{"compound": "Ba2ScHfS6", "space_group": "Fm-3m", "method": "r²SCAN+rVV10", "interband contribution to ε_2 at 0.5 eV": 3.4, "interband contribution to ε_2 at 0.75 eV": 0.75, "interband contribution to ε_2 at 1 eV": 0.24, "interband contribution to ε_2 at 1.25 eV": 0.08, "interband contribution to ε_2 at 1.5 eV": 0.02, "interband contribution to ε_2 at 2 eV": 1.1}
{"compound": "La8AsP3Se4", "space_group": "R-3m", "method": "r²SCAN+rVV10", "interband contribution to ε_2 at 3 eV": 4.9, "interband contribution to ε_2 at 5 eV": 7.9}
{"compound": "V₆FeAl", "space_group": "Pm3̄, no. 200", "method": "r2SCAN meta-GGA", "interband contribution to ε_2 at 0.5 eV": 110, "interband contribution to ε_2 at 0.75 eV": 91, "interband contribution to ε_2 at 1 eV": 71, "interband contribution to ε_2 at 1.25 eV": 59, "interband contribution to ε_2 at 1.5 eV": 46, "interband contribution to ε_2 at 2 eV": 30}
{"compound": "ScNi₄Sn", "space_group": "F4̄3m, no. 216", "method": "r2SCAN meta-GGA", "interband contribution to ε_2 at 0.5 eV": 86, "interband contribution to ε_2 at 0.75 eV": 49, "interband contribution to ε_2 at 1 eV": 36, "interband contribution to ε_2 at 1.25 eV": 35, "interband contribution to ε_2 at 1.5 eV": 16, "interband contribution to ε_2 at 2 eV": 23}